- CuAu-ordered Ga2PAs in #115: DFT-PBEsol unit cell volume 85.42 Å³, number of atoms in the cell 4, volume per atom 21.36 Å³
- Hf1 Mg1 N2 in #122: PET-OMAD-S (machine-learned potential) cell volume V (16 atoms) 222.7 Å³
- calcium bromide in #141: r2SCAN+rVV10 cell volume V (Z = 4) 407.0 Å³, volume per atom 33.92 Å³
- Co4 Ti5 W1 in #123: EAM (force field) unit-cell volume 147.8 Å³, number of atoms in the cell 10, volume per atom 14.78 Å³
- lanthanum monogermanide in #63: DFT (LDA) conventional cell volume (8 atoms) 202.6 Å³
- C30H22N2S6 in #2: r2SCAN+rVV10 unit-cell volume 617.4 Å³, number of atoms in the cell 60
- pyrochlore Mn2In2O7: r2SCAN+U unit cell volume (88 atoms) 922.2 Å³
- N1 Pb2 Ti2 in #164: DFT (r2SCAN) unit cell volume 98.15 Å³, number of atoms in the cell 5
- Ca4 Ir1 Li3 N4 in #47: DFT (r2SCAN) cell volume 188.8 Å³, number of atoms in the cell 12, volume per atom 15.73 Å³
- In1 Te1 Zn1 in #38: r2SCAN+rVV10 conventional cell volume (156 atoms) 4282 Å³
- Ag2 Rh1 Se5 Si1 in #139: r2SCAN+rVV10 unit-cell volume 870.8 Å³, number of formula units Z 4
- C1 Fe2 N1 in #111: DFT (r2SCAN) unit cell volume (8 atoms) 85.52 Å³, volume per atom 10.69 Å³
- Ag1 Cu1 Sc1 Si1 in #216: DFT (r2SCAN) cell volume V 248.6 Å³, number of atoms in the cell 16, volume per atom 15.54 Å³
- CdI2-type silicon disulfide: r2SCAN+rVV10 cell volume 54.95 Å³, number of formula units Z 1
- Pb3 S5 Sn2 in #12: DFT-PBEsol (remark: doubtful: it relaxed to a cell whose proportions differ from the given one's by over 8%) unit-cell volume 497.1 Å³, number of formula units Z 2
- La2 Pd3 Rh1 Sn4 in #115: DFT (r2SCAN) volume of the unit cell 225.3 Å³, number of formula units Z 1
- Al2 O12 Si3 Sr3 in #230: DFT (r2SCAN) unit cell volume (160 atoms) 1797 Å³, volume per atom 11.23 Å³
- Mg2 O5 Zn3 in #119: DFT (r2SCAN) volume of the unit cell 236.8 Å³, number of atoms in the cell 20
- zinc-blende indium antimonide: MS2 cell volume V 279.9 Å³, number of formula units Z 4
- Co2NiSn in P4/mmm: SevenNet-l3i5 (machine-learned potential) unit-cell volume 52.26 Å³, number of formula units Z 1, volume per atom 13.07 Å³
- YbMgPd in Pnma: DFT (r2SCAN) unit cell volume 258.1 Å³, number of formula units Z 4
- Mn2 O6 Sb1 Sc1 in #225: DFT-PBEsol (remark: not the ground state) unit cell volume 490.0 Å³, number of atoms in the cell 40
- F1 Mn6 O11 in #38: r2SCAN+U conventional cell volume 343.1 Å³, number of formula units Z 2
- F1 H1 Yb1 in #129: DFT (r2SCAN) unit cell volume (Z = 2) 76.98 Å³